First-principles data

Compound; Symmetry; System; lab value; Functional; Remark; Formation energy from the elements [eV/atom]
SrAlSi; I41md; -; -; PET-MAD-S 1.6 (machine-learned potential); -; -0.4
fluorite-type LuH2; Fm-3m; -; formation enthalpy -49.5 kcal/mol (from dissociation pressures); LAK; -; -0.7
KNa3Cu2P2; Pm; -; -; r2SCAN; -; -0.4
SnCo; C2/m; -; SnCo (P6/mmm): formation enthalpy -7 kcal/mol (298 K); r2SCAN; -; 0.1
Bi2AuLa; P4/nmm; -; -; rev-vdW-DF2; -; -0.7
LuLiS2; I41/amd; -; -; PBEsol; -; -1.9
Mn2VAl; Fm-3m; -; -; r2SCAN; -; -0.4
AlGa3Au2; P-4m2; -; -; r2SCAN; -; -0.3
Ca5P8; C2/m; -; -; r2SCAN; -; -1.1
Al6Co5Mn; Cmmm; -; -; optPBE-vdW; doubtful: it includes the strain energy of another functional's geometry; -0.5
HfTiI5Br; Cm; 1 + 1 superlattice; -; rev-vdW-DF2; -; -1.3
NiRhPrGeSb; P4/nmm; -; -; PET-OMat-S (machine-learned potential); -; -0.8
Ti4IrCu; P4/mmm; -; -; LDA; doubtful: it includes the strain energy of another functional's geometry; -0.4
Sc2BC2; I4/mmm; -; -; r2SCAN; -; -0.7
HfPd5Sb2; I4/mmm; -; -; r2SCAN; -; -0.6
In8Co; P-62m; -; -; LDA; doubtful: it includes the strain energy of another functional's geometry; 0.0
AuPtBa6; P-31c; -; -; r2SCAN; -; -0.5
GaPdMo; P-6m2; -; -; RPA@r²SCAN; -; -0.1
Ag2La5; C2/c; -; -; r2SCAN; -; -0.1
ScY2Rb3Se6; C2/m; -; -; r²SCAN+rVV10; -; -2.0
hexagonal Mn5Si3; -; -; formation enthalpy -0.26 eV/atom (D88, 298 K); AM05; -; -0.5
BeSrSbF; P4/nmm; -; -; r2SCAN; -; -1.9
Ru2CeGe2; I4/mmm; -; -; r²SCAN+rVV10; -; -0.7
Al6GaSb3As4; C2/m; -; -; LDA; doubtful: it includes the strain energy of another functional's geometry; -0.1
Be17Ce2; R-3m; -; -; r2SCAN; -; -0.1
Mg4CuTl23Cl32; Cmmm; -; -; HSEsol; -; -1.2
Zn2NCl; Pna21; -; -; HSE06; -; -0.6
La2OsRhAs2O2; P-4m2; -; -; r2SCAN; -; -2.1
W4V2O17; C2/m; -; -; r²SCANh; -; -2.3
HgIn2Se2; R-3m; -; -; HSE06; -; -0.5
NbAl3; Pm-3m; -; NbAl3 (I4/mmm): formation enthalpy -28.4 kcal/mol (298 K); PBEsol; -; -0.3
Cr23C6; Fm-3m; -; formation enthalpy -87.2 kcal/mol, or -0.13 eV/atom (298 K); B3LYP; -; 0.2